## CdAlGaS$_{4}$ (P2)
SevenNet-0 (machine-learned potential) results
unit cell volume (14 atoms): 329.2 Å³
volume per atom: 23.51 Å³

## TiTaS$_{4}$ (Cc)
rev-vdW-DF2 results
unit cell volume: 1414 Å³
number of atoms in the cell: 72

## Ca$_{2}$YPd$_{9}$ (P4/mmm)
r2SCAN meta-GGA results
unit cell volume: 205.7 Å³
number of atoms in the cell: 12

## GeSnC (I$\bar{4}$m2)
r2SCAN meta-GGA results
unit cell volume: 224.3 Å³
number of atoms in the cell: 12
volume per atom: 18.69 Å³